With r²SCAN, we obtain for VMnIr2 [P4/mmm, No. 123] an E_above_hull of 40 meV/atom, a cohesive energy Ec of 6.04 eV atom⁻¹, a DOS at the Fermi level of 0.79 per eV per atom, a bare electronic specific heat coefficient γ of 7.48 mJ/(mol K²), a calculated density of 14.99 g/cm3 and a ΔHf (incl. SOC) of -0.499 eV atom⁻¹.
With r²SCAN, we obtain for La3RuGa3Ge2 [P-62m, No. 189] an E_above_hull of 73 meV/atom, a cohesive energy Ec of 4.57 eV atom⁻¹, a DOS at the Fermi level of 0.43 per eV per atom, a bare electronic specific heat coefficient γ of 9.18 mJ/(mol K²) and a calculated density of 7.17 g/cm3.
Calculations on LaYMg3 [Imma, No. 74] with r²SCAN yield an E_above_hull of 66 meV/atom, a cohesive energy Ec of 2.71 eV atom⁻¹, a DOS at the Fermi level of 0.71 per eV per atom, a bare electronic specific heat coefficient γ of 8.40 mJ/(mol K²) and a calculated density of 3.55 g/cm3.
Calculations on Ti5Si2Sb2 [Cmce, No. 64] with r²SCAN yield an E_above_hull of 0.0 meV/atom, a cohesive energy Ec of 4.93 eV atom⁻¹, a DOS at the Fermi level of 0.63 per eV per atom, a bare electronic specific heat coefficient γ of 13.41 mJ/(mol K²), a calculated density of 5.69 g/cm3 and a ΔHf (incl. SOC) of -0.728 eV atom⁻¹.
Calculations on Ta2NbSi2 [P4/mbm, No. 127] with PBEsol+DMFT yield a Sommerfeld constant of 8.105 mJ/(mol K²).
With PBEsol+DMFT, we obtain for L12 CoNi3 [Pm-3m, No. 221] a Sommerfeld constant of 114.04 mJ/(mol K²).
With r²SCAN, we obtain for YRhCuGe2 [I-4m2, No. 119] an E_above_hull of 63 meV/atom, a cohesive energy Ec of 4.93 eV atom⁻¹, a DOS at the Fermi level of 0.66 per eV per atom, a bare electronic specific heat coefficient γ of 7.75 mJ/(mol K²) and a calculated density of 7.75 g/cm3.
With r²SCAN, we obtain for Ba2SrPt2 [P4/mbm, No. 127] an E_above_hull of 60 meV/atom, a cohesive energy Ec of 4.18 eV atom⁻¹, a DOS at the Fermi level of 0.31 per eV per atom, a bare electronic specific heat coefficient γ of 3.60 mJ/(mol K²), a calculated density of 7.82 g/cm3 and a ΔHf (incl. SOC) of -0.673 eV atom⁻¹.
With r²SCAN+U, we obtain for Sr3CoRuO6 [C2/c, No. 15] a Cv(50 K) of 41 J/(mol K), a Cv(100 K) of 111 J/(mol K), a Cv(200 K) of 192 J/(mol K), a Cv(298 K) of 228 J/(mol K), a Cv(600 K) of 261 J/(mol K) and a Cv(1000 K) of 270 J/(mol K).
Calculations on ScTiTa2C4 [P2/m, No. 10] with r²SCAN yield an E_above_hull of 14 meV/atom, a cohesive energy Ec of 7.75 eV atom⁻¹, a DOS at the Fermi level of 0.20 per eV per atom, a bare electronic specific heat coefficient γ of 3.84 mJ/(mol K²), a calculated density of 9.37 g/cm3 and a ΔHf (incl. SOC) of -0.858 eV atom⁻¹.
Calculations on MgFeRh2 [P4/mmm, No. 123] with r²SCAN yield an E_above_hull of 33 meV/atom, a cohesive energy Ec of 4.69 eV atom⁻¹, a DOS at the Fermi level of 0.33 per eV per atom, a bare electronic specific heat coefficient γ of 3.12 mJ/(mol K²) and a calculated density of 8.55 g/cm3.
With r²SCAN, we obtain for Zr2SeS2 [Immm, No. 71] an E_above_hull of 58 meV/atom, a cohesive energy Ec of 5.68 eV atom⁻¹, a DOS at the Fermi level of 0.43 per eV per atom, a bare electronic specific heat coefficient γ of 5.10 mJ/(mol K²) and a calculated density of 5.02 g/cm3.
With PET-OMAD-S (machine-learned potential), we obtain for LaNi2P2 [I4/mmm] a min. optical phonon freq. at Γ (imag. as negative) of 78.75 cm⁻¹, an orientation-averaged linear thermal expansion coefficient αL(300 K) of 18.12 10⁻⁶/K, a Grüneisen constant γ at room temperature of 2.405, a Cp at room temperature of 119.50 J/(mol K) and a S at 298.15 K of 155.70 J/(mol K).
Calculations on Y6Ni2Ir [Immm] with r²SCAN yield an E_above_hull of 45 meV/atom, a cohesive energy Ec of 4.97 eV atom⁻¹, a DOS at the Fermi level of 0.75 per eV per atom, a bare electronic specific heat coefficient γ of 15.84 mJ/(mol K²), a calculated density of 6.57 g/cm3 and a ΔHf (incl. SOC) of -0.392 eV atom⁻¹.
Calculations on CaSc3Pt4 [P4/mmm, No. 123] with r²SCAN yield an E_above_hull of 47 meV/atom, a cohesive energy Ec of 5.81 eV atom⁻¹, a DOS at the Fermi level of 0.48 per eV per atom, a bare electronic specific heat coefficient γ of 9.12 mJ/(mol K²), a calculated density of 10.8 g/cm3 and a ΔHf (incl. SOC) of -1.160 eV atom⁻¹.
With r²SCAN, quasi-harmonic to first order, at constant pressure, with the electrons' part, if any, we obtain for GdNi3 [R-3m, No. 166] a CP (r²SCAN, T = 300 K) of 98.0 J/(mol K).
Calculations on TiRu2P3 [P2_1/c, No. 14] with PET-MAD, harmonic, at constant volume, on a structure that the potential relaxed and DFT didn't yield a harmonic vibrational heat capacity at T = 298 K using a machine-learning force field (MLFF) of 132.0 J/(mol K).
With r²SCAN, we obtain for HoNiSn [P-62m, No. 189] (remark: 4f levels left out) an E_above_hull of 9 meV/atom, a DOS at the Fermi level of 0.35 per eV per atom, a bare electronic specific heat coefficient γ of 2.46 mJ/(mol K²), a calculated density of 9.74 g/cm3 and a ΔHf (incl. SOC) of -0.703 eV atom⁻¹.
Calculations on In2O3-ZnO-SnO2 glass (40.3 mol% ZnO and 15.8 mol% SnO2, balance In2O3) with r²SCAN+rVV10 (remark: a learned potential made the glass) yield a phonon entropy Sph (T = 300 K) of 2.72 k_B per atom and a zero-point energy of 59.9 meV/atom.
Calculations on Ta2O5-Y2O3 glass (molar ratio 89:11) with r²SCAN+rVV10 (remark: a learned potential made the glass) yield a phonon entropy Sph (T = 300 K) of 2.49 k_B per atom and a zero-point energy of 70.7 meV/atom.
With r²SCAN, we obtain for NdZnAsO [P4/nmm, No. 129] a vibrational contribution to the entropy at 50 K of 14.0 J/(mol K), a vibrational contribution to the entropy at 100 K of 44.0 J/(mol K), a vibrational contribution to the entropy at 200 K of 92.4 J/(mol K), a vibrational contribution to the entropy at 298 K of 126.8 J/(mol K), a vibrational contribution to the entropy at 600 K of 192.4 J/(mol K) and a vibrational contribution to the entropy at 1000 K of 242.4 J/(mol K).
Calculations on Ta3PdN [Cmcm, No. 63] with r²SCAN yield an E_above_hull of 103 meV/atom, a cohesive energy Ec of 7.22 eV atom⁻¹, a DOS at the Fermi level of 0.50 per eV per atom, a bare electronic specific heat coefficient γ of 5.90 mJ/(mol K²), a calculated density of 15.06 g/cm3 and a ΔHf (incl. SOC) of -0.671 eV atom⁻¹.
With r²SCAN+rVV10, we obtain for La5P4S [Immm, No. 71] an E_above_hull of 4 meV/atom, a cohesive energy Ec of 5.83 eV atom⁻¹, a DOS at the Fermi level of 0.21 per eV per atom, a bare electronic specific heat coefficient γ of 5.1 mJ/(mol K²) and a calculated density of 5.20 g/cm3.
With a learned potential, harmonic, at constant volume, without any electrons' part, on a structure that the potential relaxed and DFT didn't, we obtain for TeS2O8 [C2, No. 5] a harmonic vibrational heat capacity at T = 298 K using a machine-learning force field (MLFF) of 176 J/(mol K).